{"compound": "TiSb", "space_group": "P213", "system": "on the lattice of ZrSb", "method": "PET-OMat-S (machine-learned potential)", "Hill-averaged shear modulus GH [GPa]": 27.58, "Hill-averaged Young's modulus [GPa]": 69.84, "elastic modulus C11 [GPa]": 96.59, "elastic modulus C12 [GPa]": 26.33, "elastic modulus C44 [GPa]": 23.44, "Voigt-Reuss-Hill Poisson ratio ν_VRH": 0.266}
{"compound": "copper indium aluminum selenide CuIn4AlSe8", "space_group": "P-42m", "method": "HSE06", "theoretical minimum direct band gap [eV]": 1.31, "theoretical E_gap with SO coupling [eV]": 1.29}
{"compound": "RbPbSbCl6", "space_group": "P312", "method": "LDA", "remark": "doubtful: it relaxed to a cell whose proportions differ from the given one's by over 8%", "mean atomic volume [Å3/atom]": 32}
{"compound": "SrRu2Ge2", "space_group": "Fddd", "system": "(010) surface, 7.8 Å film", "method": "PBEsol", "mean density of states in a window of roughly ±0.2 eV centred on EF [states/eV per atom]": 0.698}